Crystal, Symmetry, System, Functional, Result
RbTlMnSe2, "C2/m, no. 12", -, r2SCAN+rVV10, density of states effective mass for electrons 1.6 m0; effective density of states in the conduction band at 300 K 5.3e+19 per cm³; E(next same-spin CB) − E(lowest CB) 0.54 eV; effective mass of a hole (m*h) 2.9 m0; DOS effective mass m*_DOS (holes) 5.3 m0; hole effective density of states (Nv) at 300 K 3e+20 per cm³
chalcopyrite MgGeAs2, -, external pressure of 1.5 GPa, DFT-LDA, cell volume per atom 23.5 Å3/atom